First-principles data

[DFT-HSE06] monoclinic K₂TeBr₄I₂ [C2/m], under biaxial strain of -3% in the (010) plane: maximum first-shell bond length around tellurium = 2.922 angstrom, relative change in the (010) interplanar spacing = 2.795 %
[r2SCAN+rVV10] tetragonal ordered CaTe₀.₅S₀.₅ [I4̄2d]: formation energy = -1.91 eV/atom
[DFT-r2SCAN] hexagonal PdPtGe [P6₃mc], (101̄0) surface, t_film = 14.2 Å: workfunction = 4.76 eV
[DFT-r2SCAN] rhombohedral cesium hexafluorophosphate [R3̄m]: volume = 16.9 Å^3/atom
[DFT-r2SCAN] tetragonal MgZr₃Tc₂ [P4/mmm]: plasma frequency = 3.89 eV, vF,rms = 4.24 ×10⁵ m/s, ρ0 × λ = 15.2 ×10⁻¹⁶ Ω m², min. plasma freq. = 3.65 eV, largest intraband plasma frequency = 4.01 eV, ρ0λ along the best axis = 13.9 ×10⁻¹⁶ Ω m²
[DFT-r2SCAN] Sr2NiScPO3 [P4/nmm], (100) surface, ending in Sr2NiScPO3 over Sr2NiScPO3: direction-averaged surface stress (tensile positive) = 1.2 N/m
[DFT-HSE06] triclinic nickel titanate [P1]: calculated bandgap = 3.65 eV
[r2SCAN+rVV10] a-HfO₂-La₂O₃ (molar ratio 96.4:3.6) (remark: a learned potential made the glass): constant-volume specific heat (harmonic approximation, 500 K) = 0.320 kJ/(kg K), constant-volume specific heat (harmonic approximation, 600 K) = 0.330 kJ/(kg K)
[DFT-r2SCAN] monoclinic LaYO₂Se [P2₁/m], at 300 kelvin: third- to second-order force ratio F3/F2 in percent at classical thermal displacements = 14, percentage contribution of four-phonon processes to the scattering of heat-carrying phonons = 8, percentage of κ_lat carried by phonon coherences = 3
[DFT-HSE06] CoSn(SO4)2 [P-1]: calculated lowest direct bandgap = 4.74 eV, calculated Eg (with SOC) = 4.72 eV
[r2SCAN+rVV10] tetragonal Ba₂Ag₃Se₂S₂ [I4/mmm]: shear elastic modulus = 20.6 GPa, Young's modulus of elasticity = 54.5 GPa, Poisson's ratio σ = 0.32, mass per unit volume = 6.15 g/cm³, B = 48.2 GPa, AU = 1.7
[HISS+SOC] cubic HfAuPtZn [F4̄3m]: volume = 16.8 Å^3/atom
[DFT-HSE06] cubic ordered AlSb₀.₇₅As₀.₂₅ [P4̄3m], (210) surface, terminated by half a plane of SbAs, with Al beneath, from the bulk band edges: valence band maximum below the vacuum level = 5.49 eV
[r2SCAN+rVV10] Rb2Y2HfS6 [C2/m]: CBM effective mass = 0.71 m_e
[DFT-r2SCAN] triclinic Hf₂ZrTa₂FeOs₆Ir₃Al₅ [P1], (201̄) surface, spin polarization neglected (remark: may be polar): surface energy σ = 2.80 J/m2
[DFT-r2SCAN] cubic Cu₃Zn [Pm3̄m], (110) surface, terminated by half a plane of Cu, with CuZn beneath: direction-averaged surface stress (tensile positive) = 1.9 N/m
[DFT-PBEsol] hexagonal Pt₅Al [P6̄2m], (101̄0) surface, t_film = 16.6 Å: surface energy σ = 2.23 J/m2
[DFT-HSE06] tetragonal HfTiNbCu [P4mm]: lowest optical-branch frequency at the BZ center (negative for an imaginary mode) = 111.4 1/cm
[DFT-r2SCAN] Ba2Si [Pnma], (101) surface, ending in BaSi over Ba, from the bulk band edges: CBM depth below vacuum = 2.15 eV
[DFT-r2SCAN] triclinic V₃Sb(PO₄)₆ [P1]: energy above the convex hull = 9 meV/atom, cohesive energy (E_coh) = 5.41 eV/atom, mass per unit volume = 3.22 g/cm³, spin-orbit-corrected formation energy per atom = -2.321 eV/atom
[r2SCAN+rVV10] CeSeBr [P21/c]: first-neighbor distance r(Ce–Se) = 2.94 angstrom, first-neighbor distance r(Ce–Br) = 3.05 angstrom
[r2SCAN+SOC] orthorhombic RuPtO₄ [Cmmm]: D(E) averaged from about 0.2 eV below to about 0.2 eV above EF = 0.545 states/eV per atom
[r2SCAN+SOC] monoclinic BaCaGeS₄ [P2₁/m], n-type carriers: Seebeck coefficient α for a doping density of 1e+18/cm³ at 300 K = -515 μV/K, Seebeck coefficient α for a doping density of 1e+19/cm³ at 300 K = -322 μV/K, Seebeck coefficient α for a doping density of 1e+20/cm³ at 300 K = -164 μV/K, Seebeck coefficient α for a doping density of 1e+21/cm³ at 300 K = -62 μV/K
[r2SCAN with HSE06 band edges] Y3ScO6 [Cmc21], Y on Sc's site, in the growth that favours it most: formation energy at the VBM for charge state 0 = 0.38 eV